Formula; Space group; Theory; Result
Co2PtTi; P21/m; r2SCAN+rVV10; "unit cell volume 103.8 Å³; number of formula units Z 2"
C4H15B11Br6Sn; P-1; HSE06+D3; cell volume V (74 atoms) 1025 Å³
Al3PtNa2O6; R-3m; r2SCAN; "unit cell volume (hexagonal axes) 349.6 Å³; number of atoms in the cell 36"
AuAg2Cu; P4mm; r2SCAN; unit cell volume (Z = 1) 63.60 Å³